Computed values

a learned potential predicts that amorphous Mg0.53Si0.47O1.36N0.07 has a mass density of 2.702 g/cm^3, an atomic number density ρ_0 of 81.012 atoms/nm³ and a mean coordination number (CN) of cations of 4.436.
r2SCAN meta-GGA gives Bi2CdGeO6 (space group Pbcn) a rate of change of the band gap with pressure of 9.9 meV/GPa, a calculated ∂E_g/∂(ln V) of -0.73 eV, a calculated a_V (lowest direct gap) of -0.73 eV and a K of 73.3 GPa.
DFT-LDA predicts that BiSn4As2 (space group P1) (remark: doubtful: it includes the strain energy of another functional's geometry) has a ΔH_f of 0.0 eV atom⁻¹.
r2SCAN meta-GGA gives AlGa2In2P5 (space group Imm2) an ε_∞ (isotropic average) of 9.061 and a n_avg (long-wavelength limit, mean over directions) of 3.010.
r2SCAN meta-GGA predicts that Pt2NiNb (space group Pmmn) has a Nb–Pt nearest-neighbor distance of 2.67 Å and a Nb–Ni nearest-neighbor distance of 2.70 Å.
r2SCAN meta-GGA predicts that CoCu7Sr2Ba6O24 (space group Pmm2) has a DOS at E_F of 0.35 per eV per atom.
r2SCAN meta-GGA gives a (110) slab of ZnCd2MgO4 (space group Imma) a surface ionisation energy of 4.8 eV.
r2SCAN meta-GGA gives CuSmTeS (space group Pbca) an energy separation between the two highest valence bands of 0.00 eV.
r2SCAN meta-GGA predicts that Co2SiGe2 (space group P-3m1) has a density of states within about 0.2 eV of the Fermi energy of 0.421 states/eV per atom.
r2SCAN meta-GGA predicts that a neutral O monovacancy in distorted inverse spinel VCuLiO4 (Wyckoff site 8h, x = 0, y = 0.01, z = 0.73, oxygen-rich growth) has an E_f (unrelaxed) of 4.70 eV.
r2SCAN-L gives Zr2Hf2O (space group P-3m1) a calculated band gap of 0.0 eV.
r2SCAN meta-GGA predicts that wulfenite (MoPbO4) (space group I4_1/a) has a lattice constant a of 5.457 Å and a unit cell dimension c of 12.076 Å. Measurements on it find a = 5.42, c = 12.1 Å (wulfenite).
r2SCAN+rVV10 gives AuN2Te (space group P-1) a hole effective mass at 4° from the b axis of 1.0 m₀ and a m_h* (∥ a) of 1.3 m₀.
HSE06 hybrid DFT gives a W monovacancy in W8Sn5O22 (space group P6_3/m) (Wyckoff site 12i, x = 0.06, y = 0.22, z = 0.56) (remark: further charges may be stable) a double acceptor level (1-/2-) above E_v of 1.36 eV, a double acceptor level (1-/2-) below E_c of 0.99 eV, a triple acceptor level (2-/3-) above E_v of 1.73 eV, a triple acceptor level (2-/3-) below E_c of 0.62 eV, a transition level (3-/4-) above E_v of 1.91 eV and a transition level (3-/4-) below E_c of 0.44 eV.
r2SCAN meta-GGA gives a (100) slab of Co4MgTb (space group F-43m) (terminated by a half layer of Mg over 2 Co) an electron work function of 3.9 eV.
r2SCAN+rVV10 with HSE06 band edges predicts that CdZnTe2 (112) [P-4m2] [zincblende (110)] with an InSb (110) [F-43m] overlayer, lattice match 2 (remark: not checked against measurements) has a valence band step from CdZnTe2 to InSb of 0.70 eV and a conduction band step from CdZnTe2 to InSb of -0.74 eV.